We ran HSE06 on ZnMoN2 [No. 186] ((10-10) biaxial strain, ε = +1%) (remark: doubtful) and found that its theoretical smallest direct gap is 1.922 eV.
We ran GW (G₀W₀@LDA) on HfGeO4 (hafnium germanate) [No. 65] and found that its theoretical smallest direct gap is 3.595 eV.
When SrTe3 [No. 127] is calculated with evGW0@r2SCAN (remark: doubtful: the cell's symmetry or starting geometry may have kept it from a lower structure), the theoretical smallest direct gap is 1.648 eV.
When PtI2Br [No. 15] ((001) biaxial strain, ε = +1%) is calculated with HSE06, the theoretical smallest direct gap is 1.073 eV.
We ran HSE06 on Zn4SeS2Te [No. 82] ((100) biaxial strain, ε = -2%) and found that its theoretical smallest direct gap is 2.566 eV.
When Ca2LaInS4 [No. 10] ((001) biaxial strain, ε = +1.2%) is calculated with SCAN+rVV10 (remark: doubtful: the gap is so narrow that the bands may be crossed or inverted), the theoretical smallest direct gap is 0.784 eV.
We ran B3PW91 on CaZnCdSeO6 [R3] (remark: doubtful: the cells may differ in a second way, such as a distortion that only some of them made, so their differences needn't come from the stated change) and found that its theoretical smallest direct gap is 3.734 eV.
When RbPbAs [No. 186] is calculated with HSE06, the theoretical smallest direct gap is 0.833 eV and the hole mass (harmonic mean over directions) is 0.387 m_e.